- NiCrTe4 (space group P2/m): r²SCAN+rVV10 plasma frequency 3.06 eV, rms Fermi velocity 5.14 ×10⁵ m/s, resistivity times mean free path 29.2 ×10⁻¹⁶ Ω m², lowest plasma frequency 2.23 eV, highest plasma frequency 3.85 eV, resistivity times mean free path along best axis 19.2 ×10⁻¹⁶ Ω m²
- NbS2 (space group P-6m2): r²SCAN+rVV10 plasma frequency 1.70 eV, rms Fermi velocity 2.00 ×10⁵ m/s, resistivity times mean free path 45.9 ×10⁻¹⁶ Ω m², lowest plasma frequency 1.11 eV, highest plasma frequency 1.93 eV, resistivity times mean free path along best axis 34.9 ×10⁻¹⁶ Ω m²
- MgPd6Pt5 (space group Cmmm): r²SCAN plasma frequency 4.53 eV, rms Fermi velocity 3.20 ×10⁵ m/s, resistivity times mean free path 9.36 ×10⁻¹⁶ Ω m², lowest plasma frequency 4.05 eV, highest plasma frequency 4.91 eV, resistivity times mean free path along best axis 8.19 ×10⁻¹⁶ Ω m²
- Mg2Ga2Al (space group P4/mbm): r²SCAN plasma frequency 7.27 eV, rms Fermi velocity 10.7 ×10⁵ m/s, resistivity times mean free path 10.4 ×10⁻¹⁶ Ω m², lowest plasma frequency 7.03 eV, highest plasma frequency 7.71 eV, resistivity times mean free path along best axis 9.80 ×10⁻¹⁶ Ω m²
- La2IrPt3Sn4 (space group P-4m2): r²SCAN plasma frequency 3.81 eV, rms Fermi velocity 4.63 ×10⁵ m/s, resistivity times mean free path 16.6 ×10⁻¹⁶ Ω m², lowest plasma frequency 2.22 eV, highest plasma frequency 4.39 eV, resistivity times mean free path along best axis 12.6 ×10⁻¹⁶ Ω m²
- Mg8CuAg2 (space group C2/m): r²SCAN plasma frequency 6.26 eV, rms Fermi velocity 10.0 ×10⁵ m/s, resistivity times mean free path 13.2 ×10⁻¹⁶ Ω m², lowest plasma frequency 5.41 eV, highest plasma frequency 6.79 eV, resistivity times mean free path along best axis 11.5 ×10⁻¹⁶ Ω m²
- Mn3CoB4 (space group Pm): r²SCAN plasma frequency 2.91 eV, rms Fermi velocity 2.95 ×10⁵ m/s, resistivity times mean free path 18.7 ×10⁻¹⁶ Ω m², lowest plasma frequency 2.58 eV, highest plasma frequency 3.14 eV, resistivity times mean free path along best axis 16.4 ×10⁻¹⁶ Ω m²
- La2Ru2Ir3B4 (space group Fmmm): r²SCAN plasma frequency 3.13 eV, rms Fermi velocity 3.05 ×10⁵ m/s, resistivity times mean free path 18.0 ×10⁻¹⁶ Ω m², lowest plasma frequency 2.68 eV, highest plasma frequency 3.44 eV, resistivity times mean free path along best axis 15.3 ×10⁻¹⁶ Ω m²
- Ni8Zn2As (space group Immm): r²SCAN plasma frequency 2.74 eV, rms Fermi velocity 2.11 ×10⁵ m/s, resistivity times mean free path 15.9 ×10⁻¹⁶ Ω m², lowest plasma frequency 2.54 eV, highest plasma frequency 2.83 eV, resistivity times mean free path along best axis 13.8 ×10⁻¹⁶ Ω m²
- TiCoB (space group Pnma): r²SCAN plasma frequency 2.97 eV, rms Fermi velocity 2.56 ×10⁵ m/s, resistivity times mean free path 14.8 ×10⁻¹⁶ Ω m², lowest plasma frequency 2.71 eV, highest plasma frequency 3.33 eV, resistivity times mean free path along best axis 12.1 ×10⁻¹⁶ Ω m²
- Ca2Zn3 (space group Cmcm): r²SCAN plasma frequency 4.71 eV, rms Fermi velocity 5.30 ×10⁵ m/s, resistivity times mean free path 13.0 ×10⁻¹⁶ Ω m², lowest plasma frequency 3.82 eV, highest plasma frequency 5.40 eV, resistivity times mean free path along best axis 9.89 ×10⁻¹⁶ Ω m²
- Sr2Pd3GeSb4 (space group P-4m2): r²SCAN plasma frequency 3.59 eV, rms Fermi velocity 5.94 ×10⁵ m/s, resistivity times mean free path 24.8 ×10⁻¹⁶ Ω m², lowest plasma frequency 1.67 eV, highest plasma frequency 4.23 eV, resistivity times mean free path along best axis 18.2 ×10⁻¹⁶ Ω m²
- Mg8Sn (space group I4/mmm): r²SCAN plasma frequency 6.59 eV, rms Fermi velocity 9.93 ×10⁵ m/s, resistivity times mean free path 11.9 ×10⁻¹⁶ Ω m², lowest plasma frequency 6.40 eV, highest plasma frequency 6.96 eV, resistivity times mean free path along best axis 10.9 ×10⁻¹⁶ Ω m²
- La6Cu6O17 (space group C2/m): r²SCAN plasma frequency 2.41 eV, rms Fermi velocity 4.85 ×10⁵ m/s, resistivity times mean free path 43.4 ×10⁻¹⁶ Ω m², lowest plasma frequency 0.07 eV, highest plasma frequency 3.84 eV, resistivity times mean free path along best axis 18.1 ×10⁻¹⁶ Ω m²
- VCr3Al2C2 (space group P3m1): r²SCAN plasma frequency 2.10 eV, rms Fermi velocity 1.91 ×10⁵ m/s, resistivity times mean free path 24.8 ×10⁻¹⁶ Ω m², lowest plasma frequency 0.64 eV, highest plasma frequency 2.53 eV, resistivity times mean free path along best axis 17.4 ×10⁻¹⁶ Ω m²
- Cu5Au4Ga (space group P-1): r²SCAN plasma frequency 6.99 eV, rms Fermi velocity 9.76 ×10⁵ m/s, resistivity times mean free path 10.2 ×10⁻¹⁶ Ω m², lowest plasma frequency 6.58 eV, highest plasma frequency 7.50 eV, resistivity times mean free path along best axis 9.09 ×10⁻¹⁶ Ω m²